Simulation summary

ThGeTe (space group #139) | HSE06 with spin–orbit coupling | thermopower S (undoped, T = 600 K) -10 μV/K
BaSiTe3 (space group #2) | HSE06 with spin–orbit coupling | intrinsic thermopower along the most conductive direction at 900 K 83 μV/K | thermoelectric power of the undoped crystal along its second-best conducting axis at 900 K 49 μV/K | Seebeck coefficient α without doping (third most conductive axis, T = 900 K) -477 μV/K